Calculated properties

Task: estimate the r2SCAN+rVV10 result for ZnIn2Ga2As4Te (Cm, #8).
Answer: crystal density 5.56 g/cc, E_compound − E_competing phases 32 meV/atom and cohesive energy 3.17 eV/atom

Q: What does r2SCAN+rVV10 give for Ba3Y2Ge2Se4 (R-3m, #166)?
A: The crystal density is 5.43 g/cc, the E_compound − E_competing phases is 101 meV/atom, the cohesive energy is 4.93 eV/atom and the total density of states (TDOS) at E_F is 0.25 per eV per atom.